First-principles data

Compound & Symmetry & Functional & Result \\
\hline
Ca1 Ga1 Zn1 & P6$_3$/mmc & DFT (PBEsol) & unit-cell volume (6 atoms) 123.0 Å³; volume per atom 20.50 Å³ \\
As1 Li1 Rh1 Y1 & F-43m & DFT (r2SCAN) & unit-cell volume 262.3 Å³; number of formula units Z 4 \\
Mn1 Pt5 & Cmmm & MACE-MPA-0 (machine-learned potential) & unit-cell volume 184.2 Å³; number of atoms in the cell 12; volume per atom 15.35 Å³ \\
In5GaN6 & P31m & rev-vdW-DF2 & unit-cell volume (Z = 1) 180.5 Å³ \\